First-principles data

Calculations on Cl replacing O (ClO) in orthorhombic Li$_2$(OH)I in Pnma with hybrid DFT (HSE06) yield a trap level E$_t$ − E$_v$ (-/+) of 2.96 eV and a trap depth E$_c$ − E$_t$ (-/+) of 2.49 eV. With hybrid DFT (HSE06), we obtain for S replacing O (SO) in glassy La$_{18.18}$Hf$_{18.18}$O$_{63.64}$ (avg. over sites) (remark: this method failed its lab check; a learned potential made the glass) a trap level E$_t$ − E$_v$ (0/2+) of 2.06 eV and a trap depth E$_c$ − E$_t$ (0/2+) of 3.27 eV. Calculations on Au on In's site in amorphous InGaZnO4 (mean over sites) with hybrid DFT (HSE06) (remark: this method failed its lab check; a learned potential made the glass) yield a trap level E$_t$ − E$_v$ (2-/0) of 2.27 eV and a trap depth E$_c$ − E$_t$ (2-/0) of 0.42 eV. Calculations on Sr on Hf's site in monoclinic HfO2 in P21/c with hybrid DFT (HSE06) (remark: the host may rearrange around Sr_Hf(0)) yield a trap level E$_t$ − E$_v$ (2-/0) of 1.21 eV and a trap depth E$_c$ − E$_t$ (2-/0) of 4.48 eV. Calculations on Mg on Bi's site in Bi2MgO6 in P42/mnm with hybrid DFT (HSE06) (remark: further charges may be stable) yield a trap level E$_t$ − E$_v$ (2-/-) of 0.27 eV and a trap depth E$_c$ − E$_t$ (2-/-) of 0.77 eV. With hybrid DFT (HSE06), we obtain for C replacing N (CN) in glassy Al$_{50}$N$_{50}$ (avg. over sites) (remark: this method failed its lab check in oxides; a learned potential made the glass) a trap level E$_t$ − E$_v$ (+/2+) of 0.71 eV, a trap depth E$_c$ − E$_t$ (+/2+) of 2.81 eV, a trap level E$_t$ − E$_v$ (0/+) of 1.43 eV, a trap depth E$_c$ − E$_t$ (0/+) of 2.08 eV, a trap level E$_t$ − E$_v$ (-/0) of 1.41 eV and a trap depth E$_c$ − E$_t$ (-/0) of 2.11 eV. With r²SCAN with HSE06 band edges, we obtain for Li replacing Mg (LiMg) in chalcopyrite MgSiP$_2$ (remark: further charges may be stable) a trap level E$_t$ − E$_v$ (-/0) of 0.46 eV and a trap depth E$_c$ − E$_t$ (-/0) of 1.54 eV. Calculations on N on Se's site in Sr4SeS3 in C2/m with r²SCAN+rVV10 with HSE06 band edges yield a trap level E$_t$ − E$_v$ (0/+) of 0.60 eV, a trap depth E$_c$ − E$_t$ (0/+) of 2.68 eV, a trap level E$_t$ − E$_v$ (-/0) of 1.61 eV and a trap depth E$_c$ − E$_t$ (-/0) of 1.67 eV. Calculations on a Sc vacancy (VSc) in monoclinic Sc$_2$GeTe$_4$ in C2/m with r²SCAN+rVV10 with HSE06 band edges (remark: further charges may be stable) yield a trap level E$_t$ − E$_v$ (-/0) of 0.00 eV, a trap depth E$_c$ − E$_t$ (-/0) of 0.80 eV, a trap level E$_t$ − E$_v$ (2-/-) of 0.02 eV, a trap depth E$_c$ − E$_t$ (2-/-) of 0.78 eV, a trap level E$_t$ − E$_v$ (3-/2-) of 0.04 eV and a trap depth E$_c$ − E$_t$ (3-/2-) of 0.76 eV. Calculations on a H interstitial (H$_{\mathrm{i}}$) in hexagonal ordered Ba$_{1.5}$Sr$_{1.5}$SbN in P6$_3$/mmc with hybrid DFT (HSE06) yield a trap level E$_t$ − E$_v$ (-/+) of 1.24 eV and a trap depth E$_c$ − E$_t$ (-/+) of 0.11 eV. With r²SCAN+rVV10 with HSE06 band edges, we obtain for a H interstitial (H$_{\mathrm{i}}$) in monoclinic ordered Cd$_{0.5}$Zn$_{0.5}$Te in Cm a trap level E$_t$ − E$_v$ (-/+) of 0.91 eV and a trap depth E$_c$ − E$_t$ (-/+) of 0.93 eV. With hybrid DFT (HSE06), we obtain for the S–Si complex (SO–SiGa) in β-Ga$_2$O$_3$ a trap level E$_t$ − E$_v$ (+/3+) of 1.18 eV and a trap depth E$_c$ − E$_t$ (+/3+) of 3.00 eV.